{"formula": "Ca2LaIr2", "sg": "Immm", "xc": "DFT (r2SCAN)", "Ca-site Vzz [×10²¹ V/m²]": 1.06, "EFG asymmetry (Ca)": 0.44, "magnitude of e²qQ/h at the Ca site [MHz]": 1.05, "highest Ca NQR frequency [MHz]": 0.220}
{"formula": "NaAuCl6", "sg": "C2/m", "xc": "r2SCAN+rVV10", "Na-site Vzz [×10²¹ V/m²]": 1.24, "EFG asymmetry (Na)": 0.89, "magnitude of e²qQ/h at the Na site [MHz]": 3.11, "highest Na NQR frequency [MHz]": 1.75}
{"formula": "Ho2Pd2In", "sg": "P4/mbm", "xc": "DFT (r2SCAN)", "Pd-site Vzz [×10²¹ V/m²]": 12.2, "EFG asymmetry (Pd)": 0.27, "magnitude of e²qQ/h at the Pd site [MHz]": 195, "highest Pd NQR frequency [MHz]": 57.6, "In-site Vzz [×10²¹ V/m²]": 9.25, "EFG asymmetry (In)": 0.00}
{"formula": "CsPaH2F8", "sg": "#147", "xc": "DFT (r2SCAN)", "H-site Vzz [×10²¹ V/m²]": 3.89, "EFG asymmetry (H)": 0.00, "magnitude of e²qQ/h at the H site [MHz]": 0.269, "highest H NQR frequency [MHz]": 0.202}
{"formula": "Au2Sb", "sg": "#63", "xc": "DFT (r2SCAN)", "Sb-site Vzz [×10²¹ V/m²]": -7.00, "EFG asymmetry (Sb)": 0.38, "magnitude of e²qQ/h at the Sb site [MHz]": 91.9, "highest Sb NQR frequency [MHz]": 26.8}
{"formula": "CaPd2Ga2", "sg": "#139", "xc": "DFT (r2SCAN)", "Ca-site Vzz [×10²¹ V/m²]": -1.03, "EFG asymmetry (Ca)": 0.00, "magnitude of e²qQ/h at the Ca site [MHz]": 1.01, "highest Ca NQR frequency [MHz]": 0.217, "Ga-site Vzz [×10²¹ V/m²]": -0.94, "EFG asymmetry (Ga)": 0.00}
{"formula": "RhIrSb6", "sg": "#12", "xc": "r2SCAN+rVV10", "Rh-site Vzz [×10²¹ V/m²]": -2.30, "EFG asymmetry (Rh)": 0.05}
{"formula": "ScZrPd2", "sg": "#123", "xc": "DFT (r2SCAN)", "Sc-site Vzz [×10²¹ V/m²]": -0.15, "EFG asymmetry (Sc)": 0.00, "magnitude of e²qQ/h at the Sc site [MHz]": 0.799, "highest Sc NQR frequency [MHz]": 0.171, "Pd-site Vzz [×10²¹ V/m²]": 0.19, "EFG asymmetry (Pd)": 0.00}